Calculated properties

Sc₆Mg₂CO (Fm3̄m) was studied in r2SCAN meta-GGA, where its energy above the convex hull equals 0.0 meV/atom, its cohesive energy E_c equals 4.69 eV/atom, its N(E_F) equals 0.77 per eV per atom, its bare Sommerfeld coefficient equals 18.2 mJ/(mol K²) and its calculated density equals 3.05 g/cm^3.
Within PET-OMAD-S (machine-learned potential), HfNi₂Si₂ (I4/mmm) is found to have a lowest zone-center optical phonon frequency (negative if imaginary) of 141.8 cm^-1, an average linear thermal expansion coefficient at 300 K of 10.63 ×10⁻⁶ K⁻¹, an average Grüneisen parameter at 300 K of 2.045, an isobaric heat capacity C_p at T = 300 K of 111.10 J/(mol K) and an entropy S at T = 298.15 K of 134.30 J/(mol K).
Y₆AgAl (I4/mmm) was studied in r2SCAN meta-GGA, where its energy above the convex hull equals 44 meV/atom, its cohesive energy E_c equals 4.06 eV/atom, its N(E_F) equals 0.57 per eV per atom, its bare Sommerfeld coefficient equals 10.64 mJ/(mol K²) and its calculated density equals 4.84 g/cm^3.
Zn5Al2S8 (I-4m2) was studied in r2SCAN meta-GGA, where its S_vib(50 K) equals 38 J/(mol K), its S_vib(100 K) equals 123 J/(mol K), its S_vib(200 K) equals 285 J/(mol K), its S_vib(298 K) equals 408 J/(mol K), its S_vib(600 K) equals 652 J/(mol K) and its S_vib(1000 K) equals 838 J/(mol K).